{"formula": "ζ-N₃Ti₄", "xc": "r2SCAN meta-GGA", "cell volume (hexagonal axes, 21 atoms) [Å³]": 225.1}
{"formula": "As₂InK₂Na", "sg": "Ibam, orthorhombic", "xc": "HSE06 hybrid DFT", "cell volume [Å³]": 709.7, "number of formula units Z": 4, "volume per atom [Å³]": 29.57}
{"formula": "In₂PdPt₂Ti₃Zn", "sg": "Amm2, orthorhombic", "xc": "r2SCAN meta-GGA", "cell volume [Å³]": 298.6, "number of formula units Z": 2, "volume per atom [Å³]": 16.59}
{"formula": "PtTiO4", "sg": "Cmmm", "xc": "r2SCANh", "cell volume [Å³]": 126.6, "number of formula units Z": 2}
{"formula": "S₅Se₂Sn₄Te", "sg": "Cm, monoclinic", "xc": "optB88-vdW", "cell volume [Å³]": 643.4, "number of formula units Z": 2, "volume per atom [Å³]": 26.81}
{"formula": "MgHgZnSSe2", "sg": "Cc", "xc": "DFT-LDA", "cell volume (24 atoms) [Å³]": 576.6, "volume per atom [Å³]": 24.03}
{"formula": "Cu₉Se₆Tl₂", "sg": "P2₁/m, monoclinic", "xc": "r2SCAN meta-GGA", "cell volume [Å³]": 674.6, "number of atoms in the cell": 34}
{"formula": "V2SiSb3", "sg": "P-4m2", "xc": "MS2", "cell volume (6 atoms) [Å³]": 108.5, "volume per atom [Å³]": 18.08}
{"formula": "ScAlO₃ (scandium aluminate)", "sg": "R3̄c, rhombohedral", "xc": "WC", "cell volume (hexagonal axes, Z = 6) [Å³]": 283.7}
{"formula": "IrNi₂PtRh₄", "sg": "P4/mmm, tetragonal", "xc": "r2SCAN meta-GGA", "cell volume (8 atoms) [Å³]": 106.7}
{"formula": "AsCa₃I₂MgP", "sg": "Pm, monoclinic", "xc": "optB86b-vdW", "cell volume [Å³]": 230.3, "number of formula units Z": 1, "volume per atom [Å³]": 28.78}
{"formula": "Ga₂MoNi₁₂V", "sg": "I4/mmm, tetragonal", "xc": "PET-OMat-S (machine-learned potential)", "cell volume (32 atoms) [Å³]": 366.1}
{"formula": "HfMn₅O₆", "sg": "P6̄, hexagonal", "xc": "HSE03", "remark": "not the ground state", "cell volume [Å³]": 144.5, "number of formula units Z": 1}
{"formula": "CoLaN₃Y", "sg": "Imm2, orthorhombic", "xc": "r2SCAN meta-GGA", "cell volume (12 atoms) [Å³]": 163.8, "volume per atom [Å³]": 13.65}
{"formula": "Au₃Pd₅", "sg": "Cmmm, orthorhombic", "xc": "r2SCAN meta-GGA", "cell volume [Å³]": 253.9, "number of formula units Z": 2}
{"formula": "BF₆Mn", "sg": "P1̄, triclinic", "xc": "r2SCAN+U+rVV10", "cell volume [Å³]": 187.8, "number of formula units Z": 2}